crystal	symmetry	system	functional	remark	result
CoCu	P63/mmc	-	HSE06	-	magnetic moment per atom 0.94 μ_B/atom
orthorhombic Cu$_{3}$Si (tricopper silicide)	#63	-	r2SCAN	-	per-atom electron population of the occupied Cu(3d) states 9.7; occupied Cu 3d band centre relative to E$_{F}$ -3.70 eV; per-atom electron population of the occupied Si(3p) states 3.5; occupied Si 3p band centre relative to E$_{F}$ -4.55 eV
rhombohedral KTbS$_{2}$	#166	S interstitial ($\mathrm{S_{i}}$)	r²SCAN+rVV10 with HSE06 band edges	further charges may be stable	ZPL energy for electron capture by the +1 charge state 2.73 eV; lattice relaxation energy for electron capture by the +1 charge state 0.47 eV; average phonon energy for electron capture in charge state +1 29 meV; lower bound to the Huang-Rhys S factor for electron capture at a centre in charge state +1 16.3; classical ΔE$_{b}$ for nonradiative electron capture at charge +1 2.69 eV; emission peak energy for radiative electron capture in charge state +1 2.26 eV
hexagonal La$_{2}$CuAl$_{3}$	#194	-	r2SCAN	-	per-atom electron population of the occupied Al(3p) states 2.1; occupied Al 3p band centre relative to E$_{F}$ -2.50 eV
Pb4Hf3TeO13	R3m	-	r2SCAN	-	ε$_{elec}$ from r2SCAN 5.17
CrB-type yttrium monosilicide	#63	(010) face	r2SCAN	on (010), next to Si and Y	r2SCAN dissociative adsorption energy of N$_{2}$ (adjacent fragments) -1.91 eV
rhombohedral Cu$_{5}$Co$_{4}$AlO$_{10}$	#166	-	r²SCAN+U	-	bulk modulus 197 GPa
ScInO3	Pmn21	-	PBEsol	-	effective mass of electrons 0.33 m0
cubic Zn$_{2}$Si	#225	-	OFR2	-	DOS near E$_{F}$ (about ±0.4 eV) 0.218 states/eV per atom
rhombohedral Rb$_{2}$KAu$_{3}$Bi$_{2}$	#166	pressurized to 1 GPa	MACE-MPA-0 (machine-learned potential)	without LO-TO splitting	maximum zone-center phonon frequency (no LO-TO splitting) 156 cm^-1
monoclinic KPuO$_{4}$	#15	-	r2SCAN	-	theoretical E$_{g}$^dir 1.89 eV; bandgap calculated with spin–orbit coupling (SOC) 1.22 eV
orthorhombic Ta$_{3}$Ir$_{5}$	#38	-	PBEsol	-	lowest Γ-point phonon frequency excluding acoustic modes (imaginary reported as negative) 86.52 cm^-1
monoclinic NaPSe$_{3}$	#12	-	r2SCAN	-	average volume per atom 26.9 A^3/atom
orthorhombic OsBeSi	#43	(100) face	r2SCAN	-	γ$_{surf}$ 2.50 J/m^2
rhombohedral CoAgCu$_{3}$	#160	-	vdW-DF-C09	-	DOS near E$_{F}$ (about ±0.2 eV) 0.607 states/eV per atom; spin polarisation near the Fermi level -50.40 %; largest local magnetic moment (spin contribution) 1.622 Bohr magnetons
tetragonal Cu$_{2}$GaAlTe$_{4}$	#82	-	r²SCAN+rVV10	-	B/G 2.11; longitudinal wave velocity 4.10 km/s; shear wave velocity 2.21 km/s; average sound velocity 2.47 km/s; θ$_{Debye}$ 245 K; minimum lattice contribution to the thermal conductivity 0.53 W/(m K)
trigonal YbMg$_{2}$Bi$_{2}$	#164	-	r²SCAN+rVV10	-	imaginary part of the dielectric constant due to interband transitions at 0.5 eV 4.9; imaginary part of the dielectric constant due to interband transitions at 0.75 eV 4.7; imaginary part of the dielectric constant due to interband transitions at 1 eV 4.5; imaginary part of the dielectric constant due to interband transitions at 1.25 eV 4.6; imaginary part of the dielectric constant due to interband transitions at 1.5 eV 4.0; imaginary part of the dielectric constant due to interband transitions at 2 eV 3.1
Ta4Ir5Sb5	I-4	electrons	HSE06 with spin–orbit coupling	-	Seebeck coefficient S at T = 900 K and doping concentration 1e+18 cm⁻³ -656 uV/K; Seebeck coefficient S at T = 900 K and doping concentration 1e+19 cm⁻³ -459 uV/K; Seebeck coefficient S at T = 900 K and doping concentration 1e+20 cm⁻³ -264 uV/K; Seebeck coefficient S at T = 900 K and doping concentration 1e+21 cm⁻³ -89 uV/K
A15 Nb$_{3}$Rh	-	(110) face, top layer half a layer of Nb, then Nb and Rh	r2SCAN	-	workfunction 3.92 eV
cubic Ti$_{6}$AuSn	#200	(210) face	r2SCAN	-	workfunction 3.90 eV
monoclinic Ag$_{3}$F$_{5}$	#12	-	HSE06	-	theoretical band gap 0.18 eV
monoclinic Co$_{2}$Ag$_{2}$CuRh	#12	-	HSE06	-	magnetic moment per atom 0.83 μ_B/atom
monoclinic In$_{2}$B$_{2}$As$_{3}$Sb	#8	-	PET-OMAD-S (machine-learned potential)	-	Voigt–Reuss–Hill shear modulus 33.29 GPa; VRH Young's modulus 86.98 GPa; ν$_{H}$ 0.306; calculated Vickers hardness (empirical relation) 5.027 GPa; v$_{L}$ (polycrystal) 4.487 km/s; S-wave velocity of the polycrystalline material 2.371 km/s
monoclinic Pd$_{2}$AsTe	#14	Ge-on-As substitution (GeAs), substitution level 1/8	r2SCAN	-	DOS near E$_{F}$ (about ±0.4 eV) 0.444 states/eV per atom